First-principles data

When Fe6TiGe4Si2 in P6/mmm (uniaxial [1-100] strain of +3%, laterally clamped) is calculated with PBEsol+DMFT, the Sommerfeld coefficient γ is 142.6 mJ/(mol K²).
When the (101) surface of Co4LaCaAs4 in P4/mmm (7.4-Å-thick slab) is calculated with PBEsol+DMFT, the Sommerfeld coefficient γ is 23.02 mJ/(mol K²).
When Ni3CrS4 in P-43m is calculated with PBEsol+DMFT, the Sommerfeld coefficient γ is 39.576 mJ/(mol K²).
We ran PBEsol+DMFT on Ta4WRu in P4/mmm and found that its Sommerfeld coefficient γ is 7.794 mJ/(mol K²).
We ran PBEsol+DMFT on the (11-20) surface of Ni2IrLa in R3m (4.2-Å-thick slab) and found that its Sommerfeld coefficient γ is 20.984 mJ/(mol K²).
We ran PBEsol+DMFT on TiZrHf6N2 in P4/mmm (P4/mmm configuration, 67% heteroatomic pairs) and found that its Sommerfeld coefficient γ is 25.88 mJ/(mol K²).
When Ga2Ti4VTa in I4/mmm is calculated with PBEsol+DMFT, the Sommerfeld coefficient γ is 63.448 mJ/(mol K²).
We ran PBEsol+DMFT on Ni5Pt in P-6m2 (biaxially strained by +1.5% in the (0001) plane) and found that its Sommerfeld coefficient γ is 157.20 mJ/(mol K²).
When Cu4Ag2Ni in R3m (under 15 GPa pressure) is calculated with PBEsol+DMFT, the Sommerfeld coefficient γ is 9.695 mJ/(mol K²).
When Ag3Cu3Ti2 in P21/m (superlattice with 2/2 periodicity) is calculated with PBEsol+DMFT, the Sommerfeld coefficient γ is 19.784 mJ/(mol K²).
We ran PBEsol+DMFT on InCr4Mo in F-43m and found that its Sommerfeld coefficient γ is 12.156 mJ/(mol K²).
We ran PBEsol+DMFT on BaRh3Zn2 in P6/mmm (-1.2% biaxial strain in the (0001) plane) and found that its Sommerfeld coefficient γ is 12.684 mJ/(mol K²).